Calculated properties

Formula & Space group & Functional & Result \\
\hline
BaYbP2O6 & P312, no. 149 & r2SCAN+rVV10 & crystallographic density D_x 4.88 g/cm³; energy above the convex hull of competing phases 116 meV per atom; cohesive energy (E_coh) 5.77 eV per atom \\
LiBePO4 & R3, no. 146 & r2SCAN & crystallographic density D_x 2.71 g/cm³; energy above the convex hull of competing phases -32 meV per atom; cohesive energy (E_coh) 5.58 eV per atom \\
half-Heusler ScNiBi & F-43m, no. 216 & PBE & crystallographic density D_x 8.47 g/cm³; energy above the convex hull of competing phases -142 meV per atom; cohesive energy (E_coh) 4.44 eV per atom \\
CaAl2ThO6 & I-42m, no. 121 & r2SCAN & crystallographic density D_x 6.73 g/cm³; cohesive energy (E_coh) 6.78 eV per atom \\
BaNi2Ge2 & Cmcm, no. 63 & r2SCAN+rVV10 & crystallographic density D_x 6.59 g/cm³; energy above the convex hull of competing phases -26 meV per atom; cohesive energy (E_coh) 4.56 eV per atom; DOS at E_F 0.32 per eV per atom \\
Li4Zn3Ga & P-4m2 & r2SCAN & crystallographic density D_x 4.30 g/cm³; energy above the convex hull of competing phases -1 meV per atom; cohesive energy (E_coh) 1.97 eV per atom; DOS at E_F 0.25 per eV per atom \\
brownmillerite-type Ca2Cr2O5 & - & r2SCAN+U & crystallographic density D_x 3.98 g/cm³ \\
RhPtIr2 & P4/mmm, no. 123 & PBEsol & crystallographic density D_x 19.57 g/cm³; average distance from each atom to its closest neighbor 2.635 Å; lattice parameter along the a axis 3.302 Å; c 5.309 Å; mean bond length between the Ir site and its 14 nearest neighbours 2.858 Å \\